First-principles data

ZnSiN2 [R-3m], uniaxial strain ε = +1.5% along [0001] by DFT-HSE06 => computed band gap 3.7 eV
SrSi on ZnSe(110) by DFT-r2SCAN => γ_int -1.27 J m-2
Ag5Cu3 [I4mm], -3% uniaxial strain along [100] by DFT-r2SCAN => DOS within ~0.2 eV of E_F 0.251 states/eV per atom, strain energy per atom 2.967 meV/atom, applied uniaxial stress (σ > 0 for tension) -1.886 GPa
Ta7Pd [Pm-3] by M06-SX => volume 18 Å^3/atom